Within DFT-PBEsol, SrInBi₂ in C2/m is found to have a unit cell volume (8 atoms) of 239.5 Å³.
Within PET-OMat-S (machine-learned potential), LiFeSe₂ in R3̄m is found to have a unit cell volume (hexagonal axes, 12 atoms) of 203.9 Å³.